Calculated properties

crystal; space group; theory; result
ordered Si₀.₅Ge₀.₅; P6₃mc, No. 186; PBE0-1/3; conventional cell volume (8 atoms) 169.2 Å³
RbAuI₃; C2/m, No. 12; MS2; "conventional cell volume 813.4 Å³; number of atoms in the cell 20"
Sr2Ca2MnTiGe2O12; P1; r²SCAN; "conventional cell volume 436.8 Å³; number of formula units Z 2; volume per atom 10.92 Å³"
Mg3Ga2S6; R3; HSE06; "conventional cell volume (hexagonal axes) 766.3 Å³; number of atoms in the cell 33; volume per atom 23.22 Å³"
Ta₃Nb₅; R32, No. 155; PBEsol; "conventional cell volume (hexagonal axes) 431.9 Å³; number of formula units Z 3; volume per atom 18.00 Å³"
Ba₃GeO₄; Pmn2₁, No. 31; r2SCAN+rVV10; "conventional cell volume 316.8 Å³; number of formula units Z 2; volume per atom 19.80 Å³"
Mn2CoSb2; Ibam; r²SCAN; "conventional cell volume 384.8 Å³; number of atoms in the cell 20; volume per atom 19.24 Å³"
Ag₃NSeO₃; R3c, No. 161; HSE06; "conventional cell volume (hexagonal axes) 754.1 Å³; number of atoms in the cell 48"